First-principles data

r²SCAN+U gives the (1 1 0) surface of SrFe3(PO4)3 (space group Imma) (outermost layer half a plane of Fe, subsurface O) a sphere-integrated magnetisation of the outermost iron atoms of 3.26 μB.
r²SCAN gives the (010) surface of Mn2CoSn3 (space group Cmmm) (ending in half a plane of CoSn over Sn) a sphere-integrated magnetisation of the outermost cobalt atoms of 1.75 μB and a sphere-integrated magnetisation of the outermost manganese atoms of 3.58 μB.
r²SCAN predicts that the (1 0 2) surface of Ni3Cu (space group P4/mmm) (outermost layer Ni3Cu, subsurface Ni3Cu) has a sphere-integrated magnetisation of the outermost nickel atoms of 0.80 μB.
r²SCAN predicts that the (103) surface of CaMn2P2 (space group I4/mmm) (ending in Mn over P) has a sphere-integrated magnetisation of the outermost manganese atoms of 3.89 μB.
r²SCAN predicts that the (1 1 0) surface of ZrCrSi2 (space group Pbam) (outermost layer 2 Si, subsurface 2 Zr) has a sphere-integrated magnetisation of the outermost chromium atoms of 2.83 μB.
r²SCAN+U predicts that the (1 0 1) surface of La2MoO5 (space group I4/m) (outermost layer O, subsurface La) has a sphere-integrated magnetisation of the outermost molybdenum atoms of 0.25 μB.
r²SCAN predicts that the (001) surface of Sr2CoZnN (space group P4/mmm) (ending in half a plane of CoZn over Sr2N) has a sphere-integrated magnetisation of the outermost cobalt atoms of 1.54 μB.
r²SCAN+rVV10 predicts that the (1 0 0) surface of K2OsCOBr5 (space group Pnma) (outermost layer O, subsurface Br, C and OsBr2) has a sphere-integrated magnetisation of the outermost osmium atoms of 0.43 μB.